HSE06 hybrid DFT gives K2CeScSe4 (P2/m) a computed E_g of 2.49 eV.

r2SCAN meta-GGA gives Zr2InC MAX phase a computed E_g of 0.00 eV.

HSE06 hybrid DFT predicts that moëloite (Pb6Sb6S17) has a computed E_g of 1.58 eV.

HSE06 hybrid DFT predicts that Ba2SrUAs4 (P2/m) has a computed E_g of 0.00 eV.

HSE06 hybrid DFT gives CeEuAl2O6 (Imm2) a computed E_g of 0.25 eV.

HSE06 hybrid DFT gives Ba3UZr2O9 (P-3m1) a computed E_g of 1.78 eV.

r²SCAN+rVV10 predicts that K3Y3ZrTe8 (R-3m) has a computed E_g of 1.02 eV.

DD-r²SCANH gives boron nitride (BN) (P63/mmc) a computed E_g of 6.08 eV. In the lab, it shows a band gap of 6.4 eV (hexagonal, approximate).

r²SCAN+U gives TlCeCu2Cl8 (Cmmm) a computed E_g of 0.43 eV.

r2SCAN meta-GGA predicts that YFeNiP2 (I-4m2) has a computed E_g of 0.00 eV.

HSE06 hybrid DFT gives Hg2WO4 (Pc) a computed E_g of 2.92 eV.

HSE06 hybrid DFT gives La2Pd4InP3 (P-4m2) a computed E_g of 0.00 eV.

DD-RSH-CAM with spin-orbit coupling gives calcium indium sulfide (CaIn2S4) (Imma) a computed E_g of 1.77 eV. When CaIn2S4 (Fd-3m) is measured, the band gap is 1.98 eV.

HSE06 hybrid DFT gives Zn4Te3S (P-43m) a computed E_g of 2.02 eV.

HSE06 hybrid DFT predicts that BaPdZn2Ga (Imm2) (at 2 GPa) has a computed E_g of 0.00 eV.

r2SCAN meta-GGA gives Sr2MnSnO6 (I4/m) a computed E_g of 1.27 eV.

HSE06 hybrid DFT predicts that C10H12FNO3 (P21) has a computed E_g of 5.01 eV.

r2SCAN meta-GGA gives K3OsO4(OH)2 (P21/m) a computed E_g of 0.82 eV.

HSE06 hybrid DFT predicts that C2H6CuISe (P21/c) has a computed E_g of 3.79 eV.

r2SCAN meta-GGA gives Ba2Ag3Ga4Al (P-4m2) a computed E_g of 0.00 eV.

HSE06+D3(BJ) predicts that a sheet of HBiSe2O6 (Cmc21) (1 layer) has a computed E_g of 4.97 eV.

r2SCAN meta-GGA predicts that VNiRuGa (F-43m) has a computed E_g of 0.00 eV.

HSE06 hybrid DFT gives LiAlP2Se6 (C2) a computed E_g of 2.85 eV.

r²SCAN+U gives nickel chromate (NiCrO4) (Cmcm) a computed E_g of 2.20 eV.